With AM05, we obtain for Mn₃Si (space group Pm3̄m) (remark: doubtful: it includes the strain energy of another functional's geometry) an E_f of -0.22 eV/atom. Measurements on Mn3Si (cubic, Fm-3m) find a formation enthalpy of -110.5 kJ/mol (298 K).

With SCAN, we obtain for Pb₂SSnTe₂ (space group P3̄m1) (remark: doubtful: it includes the strain energy of another functional's geometry) an E_f of -0.40 eV/atom.

Calculations on PtNi3Ge2 (space group P4mm) with PET-OMat-S (machine-learned potential) yield an E_f of -0.32 eV/atom.

With PET-OMat-S (machine-learned potential), we obtain for Fe4IrCoSi2 (space group P-4m2) an E_f of -0.35 eV/atom.

Calculations on SiC3H9Cl (space group P21/m) with r2SCAN+rVV10 yield an E_f of -0.37 eV/atom.

Calculations on LaNaO₆Ti₂ (space group P4/mmm) with revTPSS (remark: doubtful: it includes the strain energy of another functional's geometry) yield an E_f of -3.07 eV/atom.

Calculations on C22H28N4O6 (space group P-1) with r2SCAN+rVV10 yield an E_f of -0.30 eV/atom.

With DFT (PBEsol), we obtain for Hf4Rh4Sb3As (space group P-43m) an E_f of -0.96 eV/atom.

With DFT (r2SCAN), we obtain for cubic BaO₃Sn (space group Pm3̄m) an E_f of -2.46 eV/atom.

Calculations on Be₂Cs₂K₄O₅ (space group C2/m) with DFT (r2SCAN) yield an E_f of -1.82 eV/atom.

With DFT (r2SCAN), we obtain for SrMgPF (space group R-3m) an E_f of -2.29 eV/atom.

With r2SCAN+rVV10, we obtain for F₄HNP₂ (space group P2₁/c) an E_f of -1.77 eV/atom.

Calculations on AlSc₇ (space group Fm3̄m) with DFT (r2SCAN) yield an E_f of -0.04 eV/atom.

With DFT (r2SCAN), we obtain for Ga₂₃Ru₈Zn (space group C2/m) an E_f of -0.37 eV/atom.

Calculations on In₃N₇Sc₄ (space group R3̄m) with DFT (PBEsol) yield an E_f of -1.09 eV/atom.

With r2SCAN, corrected for spin-orbit coupling, we obtain for layered Cs₃I₉Sb₂ an E_f of -1.02 eV/atom.